First-principles data

| Formula | Symmetry | Theory | Result |
|---|---|---|---|
| D022 TiAl3 | I4/mmm | DFT-LDA | unit-cell volume (Z = 2) 121.4 Å³ |
| LaPtGe2 | No. 63 | SevenNet-l3i5 (machine-learned potential) | unit-cell volume (Z = 4) 345.3 Å³; volume per atom 21.58 Å³ |
| K3Si3B11 | Cm | r²SCAN+rVV10 | unit-cell volume 433.5 Å³; number of formula units Z 2 |
| In2GaP3 | No. 156 | DFT-LDA | unit-cell volume 138.4 Å³; number of atoms in the cell 6 |
| Ca2Ge3O8 | No. 12 | DFT (r2SCAN) | unit-cell volume 302.6 Å³; number of atoms in the cell 26 |
| WSiC2 | No. 26 | DFT (PBEsol) | unit-cell volume (8 atoms) 87.38 Å³; volume per atom 10.92 Å³ |
| FeSb2 | No. 58 | MACE-MPA-0 (machine-learned potential) | unit-cell volume (6 atoms) 121.1 Å³ |
| B2 ScRh | - | optB86b-vdW | unit-cell volume 32.82 Å³; number of formula units Z 1 |
| Pd6Cu7 | No. 139 | DFT (r2SCAN) | unit-cell volume 340.6 Å³; number of atoms in the cell 26 |
| CdZnTe2 | No. 33 | DFT (r2SCAN) | unit-cell volume 507.7 Å³; number of formula units Z 4; volume per atom 31.73 Å³ |
| RuCu2Al6 | Cmmm | PET-MAD-S 1.6 (machine-learned potential) | unit-cell volume 584.3 Å³; number of atoms in the cell 36; volume per atom 16.23 Å³ |
| rock salt ZnO | No. 225 | DFT (r2SCAN) | unit-cell volume 77.72 Å³; number of atoms in the cell 8 |
| WPSb | No. 36 | PET-OMat-S (machine-learned potential) | unit-cell volume (12 atoms) 223.6 Å³ |
| scheelite-type LaAsO4 | - | hybrid DFT (HSE06) | unit-cell volume (Z = 4) 318.7 Å³ |
| antifluorite K2Se | - | DFT (PBE) | unit-cell volume 465.8 Å³; number of formula units Z 4 |
| rock salt YbAs | - | DFT (PBEsol) | unit-cell volume 184.9 Å³; number of atoms in the cell 8 |